First-principles data

LiBSe<sub>2</sub> in I-42d by PBEsol+D3(BJ) -> energy of formation -0.56 eV per atom